Computed values

Compound	Space group	Method	Result
Al2MoF9	P-3m1	r²SCAN+U	cell volume (12 atoms) 160.6 Å³; volume per atom 13.38 Å³
Mo<sub>2</sub>As	P4/nmm	r²SCAN	volume of the unit cell (6 atoms) 94.38 Å³
BaSb<sub>2</sub>Xe<sub>5</sub>F<sub>22</sub>	Fmmm	r²SCAN	unit cell volume 2317 Å³; number of atoms in the cell 120
CaLaCuAl<sub>7</sub>	P4mm	r²SCAN	conventional cell volume 200.4 Å³; number of formula units Z 1
ordered In<sub>0.4</sub>Ga<sub>0.2</sub>Al<sub>0.4</sub>Sb	Imm2	PBE	cell volume V (20 atoms) 650.7 Å³
Y2HfNiCu2Al3	Amm2	vdW-DF3-opt2	unit cell volume 315.4 Å³; number of atoms in the cell 18; volume per atom 17.52 Å³
tricesium hexafluoroaluminate (Cs<sub>3</sub>AlF<sub>6</sub>)	Fm-3m	PBE	volume of the unit cell 836.5 Å³; number of atoms in the cell 40; volume per atom 20.91 Å³
LaCe3Pm2N6	C2/m	r²SCAN	unit cell volume 400.8 Å³; number of formula units Z 2
Hf<sub>3</sub>Co<sub>3</sub>Sb<sub>4</sub>	I-43d	PBE	unit cell volume 752.4 Å³; number of atoms in the cell 40; volume per atom 18.81 Å³
MoSi	P2<sub>1</sub>3	MACE-MPA-0 (machine-learned potential)	volume of the conventional unit cell (8 atoms) 116.7 Å³
Mn2Os	I4/mmm	r²SCAN	volume of the unit cell (6 atoms) 82.14 Å³
Pb<sub>15</sub>CoTe<sub>24</sub>	P1	r²SCAN+rVV10	cell volume V 1349 Å³; number of atoms in the cell 40
NaAcFeH6	P3m1	r²SCAN	unit cell volume (Z = 1) 93.87 Å³
BaTiTa<sub>2</sub>O<sub>8</sub>	P-3m1	PBEsol	volume of the conventional unit cell 200.7 Å³; number of formula units Z 1; volume per atom 16.73 Å³
BaTl<sub>2</sub>Pb<sub>2</sub>	I4/mmm	r²SCAN	unit cell volume (Z = 2) 356.5 Å³; volume per atom 35.65 Å³
Sr<sub>2</sub>PtH<sub>4</sub>	I4/mmm	r²SCAN	unit cell volume 206.0 Å³; number of atoms in the cell 14
TaNi<sub>6</sub>Cd	P4/mmm	PBEsol	volume of the unit cell (8 atoms) 96.96 Å³
NaCuCl2	P3m1	PET-OMat-S (machine-learned potential)	volume of the conventional unit cell 96.21 Å³; number of atoms in the cell 4; volume per atom 24.05 Å³
Rb<sub>3</sub>Li<sub>3</sub>Sb<sub>2</sub>	R-3m	r²SCAN+rVV10	volume of the conventional unit cell (hexagonal axes) 855.6 Å³; number of formula units Z 3
Ba<sub>2</sub>WPN<sub>5</sub>	P-1	r²SCAN	cell volume 328.3 Å³; number of formula units Z 2
Pb4SnS3Se2	I4/mmm	PBEsol	cell volume (Z = 2) 528.4 Å³; volume per atom 26.42 Å³
τ-MnAl	P4/mmm	LDA	unit cell volume (2 atoms) 24.59 Å³; volume per atom 12.29 Å³
PbCaS<sub>2</sub>	R-3m	r²SCAN+rVV10+SOC	unit cell volume (hexagonal axes) 295.8 Å³; number of formula units Z 3; volume per atom 24.65 Å³
Ru<sub>3</sub>As<sub>7</sub>P<sub>5</sub>	P1	CAM-B3LYP	unit cell volume (Z = 1) 265.9 Å³